DFT results

Formula, Space group, Functional, Result, experiment
CaZnSbF, P4/nmm, DFT (PBEsol), density 5.287 g/cm³; mean distance to the nearest neighbour 2.535 Å; lattice constant a 4.124 Å; lattice constant c 9.093 Å; mean distance from the Ca site to its 4 nearest neighbours 2.375 Å, -
β-PdBi2, -, r2SCAN+rVV10, density 11.79 g/cm³; energy above competing phases 49 meV/atom; cohesive energy 3.35 eV/atom; states at Fermi level 0.42 per eV per atom, "density 11.87 g/cm³ (β, X-ray density)"
CsSi2BO6, "P1, triclinic", r2SCAN meta-GGA, density 3.65 g/cm³; cohesive energy 6.10 eV/atom, -
Rb3Ag2Au5, "Cmmm, orthorhombic", r2SCAN meta-GGA, density 8.67 g/cm³; cohesive energy 2.76 eV/atom; states at Fermi level 0.19 per eV per atom, -
CsRbTaSbO6, "C2/m, monoclinic", r2SCAN meta-GGA, density 5.99 g/cm³; cohesive energy 5.20 eV/atom, -
LiMg2InS4, "Pmn21, orthorhombic", r2SCAN+rVV10, density 2.75 g/cm³; energy above competing phases 27 meV/atom; cohesive energy 3.91 eV/atom, -
Li5Ba, "P6/mmm, hexagonal", DFT (PBEsol), density 1.69 g/cm³; states at Fermi level 0.83 per eV per atom, -
BaZnO2, I-42d, r2SCAN meta-GGA, density 6.19 g/cm³; energy above competing phases 92 meV/atom; cohesive energy 4.47 eV/atom, -
Sr2YNbO6, Fm-3m, r2SCAN meta-GGA, density 5.18 g/cm³; energy above competing phases 69 meV/atom; cohesive energy 6.44 eV/atom, -
Hg5O2I2, "P-1, triclinic", r2SCAN+D4, density 9.11 g/cm³; energy above competing phases 49 meV/atom, -
TlBa2VO6, "Fm-3m, cubic", r2SCAN meta-GGA, density 7.44 g/cm³; energy above competing phases 148 meV/atom; cohesive energy 5.19 eV/atom, -
Bi4As2Te3, "P-3m1, trigonal", r2SCAN+rVV10, density 8.10 g/cm³; energy above competing phases 26 meV/atom; cohesive energy 2.79 eV/atom, -
Cs2NaSbF6, "Fm-3m, cubic", r2SCAN meta-GGA, density 4.66 g/cm³; energy above competing phases 64 meV/atom; cohesive energy 3.82 eV/atom, -
Rb7Fe2F11, "I4/mmm, tetragonal", r2SCAN+U, density 4.00 g/cm³; energy above competing phases 17 meV/atom, -
Lu2MnPd2, P4/mbm, r2SCAN meta-GGA, density 10.14 g/cm³; cohesive energy 4.71 eV/atom; states at Fermi level 0.552 per eV per atom, -
CsAu4, Fmmm, r2SCAN meta-GGA, density 9.15 g/cm³; energy above competing phases 16 meV/atom; cohesive energy 3.07 eV/atom; states at Fermi level 0.24 per eV per atom, -